First-principles data

Ba3Pd4P4 (C2/m); DFT (r2SCAN); stiffness matrix element C<sub>46</sub>: -0.9 GPa
KNaTeBr<sub>6</sub> (P312); hybrid DFT (HSE06); calculated largest energy gap near the Fermi level: 3.276 eV; calculated E<sub>gap</sub> (HOMO-LUMO): 3.276 eV